With GGA-PBE, we obtain for perovskite NdTiO2N a cell volume of 242.8 Å³, a number of formula units Z of 4 and a volume per atom of 12.14 Å³.
Calculations on calcium dicarbide (space group C2/m) with r²SCAN yield a cell volume of 292.5 Å³ and a number of formula units Z of 6.
With SevenNet-0 (machine-learned potential), we obtain for MgZnSe2 (space group P3m1) a cell volume of 202.6 Å³, a number of formula units Z of 2 and a volume per atom of 25.33 Å³.
Calculations on ordered Na2MgSe0.5S1.5 (space group Fmm2) with PET-OMat-S (machine-learned potential) yield a cell volume of 1045 Å³, a number of atoms in the cell of 40 and a volume per atom of 26.12 Å³.
Calculations on MgGeO2 (space group Cm) with rev-vdW-DF2 (remark: doubtful: it relaxed to a cell whose proportions differ from the given one's by over 8%) yield a cell volume (16 atoms) of 217.7 Å³ and a volume per atom of 13.60 Å³.
Calculations on CsZn4P3 (space group P4/mmm) with MACE-MPA-0 (machine-learned potential) yield a cell volume (8 atoms) of 177.8 Å³ and a volume per atom of 22.22 Å³.
Calculations on Co5Fe (space group Cmmm) with PET-OMat-S (machine-learned potential) yield a cell volume of 132.2 Å³ and a number of atoms in the cell of 12.
Calculations on AcRuO4Br (space group C2/m) with r²SCAN yield a cell volume of 590.0 Å³ and a number of formula units Z of 4.